Simulation summary

MnC₆H₂O₄N₂·2H₂O (P1̄) was studied in r²SCAN+rVV10, where its total magnetic moment equals 0.00 μB/formula unit. La3Si3H2 (Cmcm) was studied in r²SCAN+rVV10 (remark: the magnetic order is undecided), where its total magnetic moment equals 0.6 μB/formula unit. the Ce-Ni-Ga compound CeNi₂Ga₇ (Cmcm) was studied in DFT-r2SCAN (remark: the magnetic order is undecided), where its total magnetic moment equals 0.00 μB/formula unit. Within DFT-r2SCAN, yttrium metaborate (Ibam) is found to have a total magnetic moment of 0.00 μB/formula unit. YBiTe₈ (yttrium bismuth telluride) (P4mm) was studied in rev-vdW-DF2, where its total magnetic moment equals 0.00 μB/formula unit. Within DFT-HSE06, Li₃Ga₆N₇ (lithium gallium nitride) (R3̄m) is found to have a total magnetic moment of 0.00 μB/formula unit. Within DFT-r2SCAN, HfNi4Rh (F-43m) is found to have a total magnetic moment of 1.87 μB/formula unit. Within r²SCAN+U+rVV10, Ruddlesden–Popper Ca₃Mn₂O₇ (Cmc2₁) is found to have a total magnetic moment of 0.00 μB/formula unit. Within r²SCAN+rVV10, stannum indium sulfide (R3m) is found to have a total magnetic moment of 0.00 μB/formula unit. Ca3Mg2As2S2 (C2/m) was studied in DFT-r2SCAN, where its total magnetic moment equals 0.00 μB/formula unit. Cr₃GeC (Cmcm) was studied in DFT-PBE, where its total magnetic moment equals 0.00 μB/formula unit. CsN3O4 (Pca21) was studied in DFT-r2SCAN, where its total magnetic moment equals 0.00 μB/formula unit. bismuth monobromide (C2/m) was studied in r²SCAN+D4, where its total magnetic moment equals 0.00 μB/formula unit. Cd₄TeSeS₂ (I4̄2m) was studied in DFT-r2SCAN, where its total magnetic moment equals 0.00 μB/formula unit. Within r²SCAN+rVV10, Ce2(CN2)3 (C2/m) (remark: the magnetic order is undecided) is found to have a total magnetic moment of 0.00 μB/formula unit. Within HSEsol, Mg₂₃Sb₂Se₁₅S₈ (P1) is found to have a total magnetic moment of 0.00 μB/formula unit.